Compound, Symmetry, System, Theory, Remark, Result, lab value
glassy Zr0.58Hf0.27La0.15Ox, -, -, r²SCAN+rVV10, a learned potential made the glass; this method failed its lab check; its conductivities tend to be low, Allen–Feldman (AF) thermal conductivity at T = 300 K 0.902 W/mK; α(300 K) 0.366 mm²/s, -
Na3RuO4, C2/m, -, DFT-r2SCAN, -, energy above the hull (EAH) 0.0 meV atom⁻¹; cohesive energy Ec 4.21 eV/atom; calculated density 4.17 g cm⁻³, -
monoclinic Cu2SiS3, Cc, at 300 K, DFT-r2SCAN, -, median mean free path of heat carriers 130 nm; median group velocity of heat-carrying phonons 3.0 km/s; median heat-carrier lifetime 37 ps, -
Ga2CuNi3, "P4/mmm, No. 123", -, DFT-r2SCAN, -, unscreened Drude plasma energy 5.99 eV; smallest principal Drude plasma energy ħω_p 4.59 eV; lowest plasmon excitation energy 15.74 eV; −ε′/ε″ (633 nm) 0.46; αs (opaque sample) 37 %; visible light transmittance of a 10 nm film 34 %, -
Ni3Si(111) [Pm-3m] with a LaS(100) [Fm-3m] overlayer, -, -, r²SCAN+rVV10, -, interfacial work of separation 2.27 J m⁻²; shortest distance across the interface 2.61 Å; V_CPD -3.14 eV, -
ZnCrF4, P21/c, -, r²SCAN+U, -, calculated density 4.39 g cm⁻³; decomposition energy (negative if stable) 46 meV atom⁻¹, -
Fe(SO4)2, P1, -, r²SCAN+U shifted to the HSE06 gap, -, calculated E_onset − Eg 0.01 eV; direct absorption edge (α = 10 μm⁻¹) 0.53 eV; optical absorption coefficient for vertical transitions at a wavelength of 589 nm 1.7 per μm; maximum theoretical PV efficiency for a 0.5-micrometer-thick absorber (direct absorption only) 11.8 %, -
Ge4As2Te7, "R3m, No. 160", -, r²SCAN+rVV10, -, magnetic moment 0.00 μB/atom, -
CH5N5O6PbS, P-1, -, r²SCAN+rVV10, -, unsigned quadrupole coupling constant (QCC) of S 34.7 MHz; highest ν_NQR(S) 17.9 MHz, -
cubic RuTe2, -, -, DFT-r2SCAN, -, shear modulus 85.3 GPa; modulus of elasticity 207 GPa; Poisson's coefficient ν 0.21; calculated density 8.85 g cm⁻³; bulk modulus 120 GPa; universal anisotropy 0.19, density = 9.066 g/cm³ (pyrite)
amorphous Ta2O5, -, interstitial C, DFT-HSE06, this method failed its lab check; a learned potential made the glass, site-to-site spread (1σ) of the (-1/-4) transition level above the valence band maximum 0.26 eV; site-to-site spread (1σ) of the (+2/-2) transition level above the valence band maximum 0.13 eV; site-to-site spread (1σ) of the (+2/-4) transition level above the valence band maximum 0.10 eV, -
AlCu4Pt5, "P4/mmm, No. 123", -, DFT-r2SCAN, -, N(EF) 0.46 per eV per atom, -
glassy InAlOx (In:Al = 65:35), -, -, r²SCAN+rVV10, a learned potential made the glass, mass density (ρ) 5.775 g cm⁻³; modulus of elasticity 119.306 GPa; average coordination number of the cations 5.254; avg. bond length 2.048 Å; formation energy relative to the pure elements -2.277 eV/atom, -
Sr3In2As4, Pnnm, -, r²SCAN+rVV10, -, bulk/shear modulus ratio 1.56; speed of longitudinal sound waves 4.04 km/s; transverse speed of sound 2.37 km/s; average sound velocity 2.63 km/s; characteristic Debye temperature Θ 256 K; minimum lattice thermal conductivity 0.52 W/mK, -
Pbam PbZrO3(001) on Fm-3m CaS(100), -, -, r²SCAN+rVV10 with HSE06 band edges, -, band offset VBM(PbZrO3) − VBM(CaS) -0.798 eV; band offset CBM(PbZrO3) − CBM(CaS) -0.660 eV, -
InGeTe3, R-3, holes, r²SCAN with spin–orbit coupling, "The undoped crystal's own electrons and holes change the coefficient by 10 μV/K or more up to 10¹⁹ per cm³ at 900 K, and the second set's often at heavier doping and lower temperature too. Those values hang on the gap, and on giving electrons and holes the same relaxation time. r2SCAN usually makes a gap too narrow. HSE06 gives these bands a gap of 0.95 eV", thermopower at 300 K for a doping level of 1e+18 cm⁻³ 434 μV/K; thermopower at 300 K for a doping level of 1e+19 cm⁻³ 245 μV/K; thermopower at 300 K for a doping level of 1e+20 cm⁻³ 116 μV/K; thermopower at 300 K for a doping level of 1e+21 cm⁻³ 56 μV/K, -
UAc2CeN4, "P2/m, No. 10", -, DFT-r2SCAN, -, E_form -1.48 eV/atom, -
Ni6Ca2As5, "I4/mmm, No. 139", -, DFT-r2SCAN, -, shortest Ni–As bond length 2.33 Å; shortest Ca–As bond length 3.12 Å, -
Y2SrSi6, "P6/mmm, No. 191", -, DFT-r2SCAN, -, Im ε_inter at ħω = 0.5 eV 80; Im ε_inter at ħω = 0.75 eV 56; Im ε_inter at ħω = 1 eV 48; Im ε_inter at ħω = 1.25 eV 41; Im ε_inter at ħω = 1.5 eV 32; Im ε_inter at ħω = 2 eV 15, -
HgAg2SiS4, "I-42m, No. 121", -, DFT-r2SCAN, -, min. optical phonon freq. at Γ (imag. as negative) 22.90 1/cm, -
GdNa3Cl6, "R3, No. 146", -, DFT-HSE06, -, calculated bandgap energy 6.47 eV, -
Ga2InEr6, "Immm, No. 71", -, DFT-r2SCAN, -, mean E_vac for a set of vacancies 1.76 eV, -
NbZrBiO6, "P-31c, No. 163", -, r²SCAN shifted to the HSE06 gap, -, refractive index perpendicular to the c axis at 589 nm 2.41; refractive index nc at 589 nm 2.33, -
RhCoHfMg, "F-43m, No. 216", -, DFT-r2SCAN, -, "abs. cross section per particle volume (small sphere in water, 400–700 nm) 16 μm²/μm³; abs. cross section per particle volume (small sphere in water, 700–1350 nm) 6.0 μm²/μm³", -
MoW14V, "Cmmm, No. 65", -, DFT-r2SCAN, -, unscreened Drude plasma energy 7.04 eV; smallest principal Drude plasma energy ħω_p 6.97 eV; lowest plasmon excitation energy 15.95 eV; αs (opaque sample) 38 %; visible light transmittance of a 10 nm film 18 %; spectral extent of optical hyperbolicity 0.00 eV, -
Mg4TeSe3, "Pm-3m, No. 221", under biaxial strain of -2% in the (111) plane, HISS, -, calculated bandgap energy 2.36 eV, -
TiCaS3, "Pnma, No. 62", mobile holes (h⁺), r²SCAN with spin–orbit coupling, "The undoped crystal's own electrons and holes change the coefficient by 10 μV/K or more up to 10¹⁸ per cm³ at 600 K and up to 10¹⁹ at 900 K, and the second set's often at heavier doping and lower temperature too. Those values, of which some even have their sign reversed, hang on the gap, and on giving electrons and holes the same relaxation time. r2SCAN usually makes a gap too narrow. HSE06 gives these bands a gap of 1.00 eV", thermopower at 900 K for a doping level of 1e+18 cm⁻³ -37 μV/K; thermopower at 900 K for a doping level of 1e+19 cm⁻³ 218 μV/K; thermopower at 900 K for a doping level of 1e+20 cm⁻³ 248 μV/K; thermopower at 900 K for a doping level of 1e+21 cm⁻³ 126 μV/K, -
Rb2ZrBrCl5, I4mm, -, DFT-r2SCAN, -, volume 30.4 Å^3/atom, -
glassy SiYTiLaOx (Si:Y:Ti:La = 76:13:6:5), -, -, a learned potential, -, mass density (ρ) 2.768 g cm⁻³; number density of atoms 66.191 atoms/nm³; average coordination number of the cations 4.429, -
Zn4Cu2Sr9O14, "C2/m, No. 12", small electron polaron, DFT-r2SCAN, no self-trapped carrier was found, energy gain of the trapped state over the delocalized state 0.00 eV, -
Te, P63mc, -, r²SCAN+rVV10 shifted to the HSE06 gap, -, refractive index perpendicular to the c axis at 589 nm 3.89; refractive index nc at 589 nm 4.86, "Te (P3121): refractive index = 4.93 (at 4300 nm, in the basal plane); Te (trigonal, P3121): refractive index = 6.372 (at 4000 nm, along c)"
Al2Ga3Y, "P-3m1, No. 164", -, DFT-r2SCAN, -, shortest Ga–Al bond length 2.63 Å; shortest Y–Ga bond length 3.07 Å, -